Fr4Na3AgS4 in #12 / r2SCAN meta-GGA / mean Ag–neighbor distance (2 nearest neighbors): 2.369 Å / mean Na–neighbor distance (2 nearest neighbors): 2.617 Å